Simulation summary

## Na2PtBr6 in P21/c
r2SCAN+rVV10 results
energy above the hull (EAH): 0.0 meV per atom
cohesive energy (E_coh): 2.93 eV/atom
density ρ: 5.00 g cm⁻³
formation energy per atom including spin-orbit coupling: -1.007 eV/atom
measured: Na2PtBr6 (phase not stated): formation enthalpy = -221.8 kcal/mol (298 K)